First-principles data

* orthorhombic CrS3Sm (space group #62): r²SCAN Neel point ignoring 4f magnetism 140 K, MFA critical temperature neglecting the 4f magnetic moments 261 K, magnon band width 61 meV, velocity of the slowest spin waves 7.3 km s⁻¹